DFT results

LiCuO (lithium copper oxide) (I4/mmm)
functional: HSE06, on r²SCAN's cells
rate of change of the HSE06 band gap with pressure: -30.5 meV per GPa

BaCdS2 (R-3m)
functional: HSE06, on r²SCAN's cells
rate of change of the HSE06 band gap with pressure: 71.0 meV per GPa